Values from experiment

composition	conventional cell volume (lab-measured) [Å³]
N2 (β-N, P63/mmc, Z = 2, stable above 35.6 K)	93.98